DFT results

r2SCAN gives Pd3Te2Se2 (C2/m) an optical absorption per unit volume of a small spherical particle in water between 400 and 700 nm of 24 μm²/μm³ and an optical absorption per unit volume of a small spherical particle in water between 700 and 1350 nm of 3.2 μm²/μm³.
r2SCAN predicts that HfZrRhZn (P4mm) has an optical absorption per unit volume of a small spherical particle in water between 400 and 700 nm of 17 μm²/μm³ and an optical absorption per unit volume of a small spherical particle in water between 700 and 1350 nm of 5.4 μm²/μm³.
r2SCAN gives Sc3PdGa3 (C2/m) an optical absorption per unit volume of a small spherical particle in water between 400 and 700 nm of 22 μm²/μm³ and an optical absorption per unit volume of a small spherical particle in water between 700 and 1350 nm of 5.9 μm²/μm³.
r2SCAN predicts that Ti2RuPd (P4/mmm) has an optical absorption per unit volume of a small spherical particle in water between 400 and 700 nm of 11 μm²/μm³ and an optical absorption per unit volume of a small spherical particle in water between 700 and 1350 nm of 6.7 μm²/μm³.
r2SCAN predicts that La2CuAuAl6 (P4mm) has an optical absorption per unit volume of a small spherical particle in water between 400 and 700 nm of 13 μm²/μm³ and an optical absorption per unit volume of a small spherical particle in water between 700 and 1350 nm of 4.5 μm²/μm³.
r2SCAN predicts that La3Ag2Sn4 (C2/m) has an optical absorption per unit volume of a small spherical particle in water between 400 and 700 nm of 13 μm²/μm³ and an optical absorption per unit volume of a small spherical particle in water between 700 and 1350 nm of 5.4 μm²/μm³.
r2SCAN+rVV10 predicts that Y6As2PTe3 (C2/m) has an optical absorption per unit volume of a small spherical particle in water between 400 and 700 nm of 10 μm²/μm³ and an optical absorption per unit volume of a small spherical particle in water between 700 and 1350 nm of 15 μm²/μm³.
r2SCAN predicts that Sc8OsAg2 (C2/m) has an optical absorption per unit volume of a small spherical particle in water between 400 and 700 nm of 15 μm²/μm³ and an optical absorption per unit volume of a small spherical particle in water between 700 and 1350 nm of 5.8 μm²/μm³.
r2SCAN predicts that Rh2GeBi (Pmc2_1) has an optical absorption per unit volume of a small spherical particle in water between 400 and 700 nm of 13 μm²/μm³ and an optical absorption per unit volume of a small spherical particle in water between 700 and 1350 nm of 3.5 μm²/μm³.
r2SCAN gives HfNiCuAl (F-43m) an optical absorption per unit volume of a small spherical particle in water between 400 and 700 nm of 15 μm²/μm³ and an optical absorption per unit volume of a small spherical particle in water between 700 and 1350 nm of 5.5 μm²/μm³.
r2SCAN predicts that Ca3Cu4Zn2 (C2/m) has an optical absorption per unit volume of a small spherical particle in water between 400 and 700 nm of 34 μm²/μm³ and an optical absorption per unit volume of a small spherical particle in water between 700 and 1350 nm of 4.3 μm²/μm³.
r2SCAN predicts that HfRhAl2 (Cmcm) has an optical absorption per unit volume of a small spherical particle in water between 400 and 700 nm of 17 μm²/μm³ and an optical absorption per unit volume of a small spherical particle in water between 700 and 1350 nm of 5.1 μm²/μm³.
r2SCAN gives Y3Cu2Au (P4/mmm) an optical absorption per unit volume of a small spherical particle in water between 400 and 700 nm of 30 μm²/μm³ and an optical absorption per unit volume of a small spherical particle in water between 700 and 1350 nm of 6.1 μm²/μm³.
r2SCAN predicts that ScZr2Rh (Immm) has an optical absorption per unit volume of a small spherical particle in water between 400 and 700 nm of 16 μm²/μm³ and an optical absorption per unit volume of a small spherical particle in water between 700 and 1350 nm of 4.8 μm²/μm³.
r2SCAN predicts that ScPSe (Pnma) has an optical absorption per unit volume of a small spherical particle in water between 400 and 700 nm of 6.3 μm²/μm³ and an optical absorption per unit volume of a small spherical particle in water between 700 and 1350 nm of 2.0 μm²/μm³.
r2SCAN predicts that V4Cr3 (R-3m) has an optical absorption per unit volume of a small spherical particle in water between 400 and 700 nm of 9.4 μm²/μm³ and an optical absorption per unit volume of a small spherical particle in water between 700 and 1350 nm of 3.9 μm²/μm³.